{"compound": "In4AsP3", "space_group": "P-43m", "method": "PBE", "volume of the unit cell [Å³]": 217.6, "number of atoms in the cell": 8}
{"compound": "NiCuSb2", "space_group": "P-3m1", "method": "r²SCAN", "unit cell volume (4 atoms) [Å³]": 73.08}
{"compound": "TiMnGe", "space_group": "P-62m", "method": "r²SCAN", "unit cell volume [Å³]": 137.2, "number of atoms in the cell": 9, "volume per atom [Å³]": 15.25}
{"compound": "In3AlSb4", "space_group": "Cm", "method": "PBEsol", "conventional cell volume [Å³]": 529.9, "number of atoms in the cell": 16, "volume per atom [Å³]": 33.12}
{"compound": "CaAl2Si2-type BaMg2As2", "space_group": "P-3m1", "method": "PET-OMat-S (machine-learned potential)", "volume of the unit cell [Å³]": 138.2, "number of formula units Z": 1}
{"compound": "Cu3AuLi16", "space_group": "I4/m", "method": "MACE-MPA-0 (machine-learned potential)", "cell volume (Z = 2) [Å³]": 655.1}
{"compound": "fluorite-type PtSn2", "method": "MACE-MPA-0 (machine-learned potential)", "unit-cell volume (12 atoms) [Å³]": 282.3, "volume per atom [Å³]": 23.52}
{"compound": "CsNaLi6Si8O20", "space_group": "Pm", "method": "r²SCAN+rVV10", "conventional cell volume [Å³]": 478.8, "number of formula units Z": 1, "volume per atom [Å³]": 13.30}
{"compound": "NbMoSe3S", "space_group": "P3m1", "method": "PBE+D3(BJ)", "unit-cell volume (6 atoms) [Å³]": 118.6}
{"compound": "Zr2V2WRe", "space_group": "C2/m", "method": "PET-OMAD-S (machine-learned potential)", "cell volume V [Å³]": 201.8, "number of formula units Z": 2}
{"compound": "Pd8As2P", "space_group": "C2/m", "method": "PBEsol", "conventional cell volume [Å³]": 323.2, "number of atoms in the cell": 22}
{"compound": "Pb4Zr3TiO12", "space_group": "Pm", "method": "HSE06", "cell volume V (20 atoms) [Å³]": 282.8, "volume per atom [Å³]": 14.14}
{"compound": "Mg3Hf3Zr", "space_group": "P63/m", "method": "r²SCAN+SOC", "unit-cell volume (Z = 2) [Å³]": 309.4, "volume per atom [Å³]": 22.10}
{"compound": "half-Heusler HfIrBi", "method": "LDA", "volume of the unit cell (12 atoms) [Å³]": 253.4}
{"compound": "antifluorite Mg2Ge", "space_group": "Fm-3m", "method": "MS2", "conventional cell volume [Å³]": 258.9, "number of atoms in the cell": 12}
{"compound": "NiCr2O7", "space_group": "P21/c", "method": "r²SCAN+U", "unit cell volume [Å³]": 608.0, "number of formula units Z": 4}